Computed values

r2SCAN meta-GGA run on Pr₂O₂Te (space group I4/mmm, tetragonal) (remark: without LO-TO splitting) finished: highest zone-center phonon frequency = 470 cm⁻¹
r²SCAN+rVV10 run on CsK₂InAs₂ (space group Ibam, orthorhombic) finished: electrons per atom (filled shells, Cs 5p) = 5.9, band centre from the valence band top (filled shells, Cs 5p) = -9.64 eV, electrons per atom (filled shells, K 3p) = 6.0, band centre from the valence band top (filled shells, K 3p) = -14.67 eV, electrons per atom (filled shells, In 5s) = 1.1, band centre from the valence band top (filled shells, In 5s) = -5.23 eV
DFT (PBEsol) run on LaPdP (space group I41md) finished: density of states within about 0.2 eV of the Fermi level = 0.452 states/eV per atom, shear modulus (Hill average) = 44.23 GPa, Young's modulus (Hill average) = 117.7 GPa, elastic constant C11 = 174.9 GPa, elastic constant C12 = 78.85 GPa, elastic constant C13 = 84.62 GPa
r²SCAN+rVV10 run on film of cubic Bi₂Ru₂O₇ (100) on cubic SrTe (100) finished: shortest distance across = 2.36 Å, interface dipole = 0.18 eV
r2SCAN meta-GGA run on MgHfNiRh (space group F4̄3m, cubic) finished: mean Bader basin volume (Mg) = 5.2 Å³, mean Bader basin volume (Hf) = 13.7 Å³, mean Bader basin volume (Ni) = 18.2 Å³, mean Bader basin volume (Rh) = 24.4 Å³
r²SCAN+rVV10 run on Nb₃Mo₁₈Tc₄S₄₇ (space group Cm, monoclinic) finished: formation energy = -0.94 eV per atom
r2SCAN meta-GGA run on CuPtRhS₄ (space group Imma, orthorhombic) finished: highest polar longitudinal frequency = 380 cm-1
r2SCAN meta-GGA run on Cu₂MgSiSe₂S₂ (space group Fmm2, orthorhombic) finished: largest shear thickness coupling k2 = 1.6 %, largest clamped film e31f = 0.33 C/m², largest harvesting figure = 1.4 GPa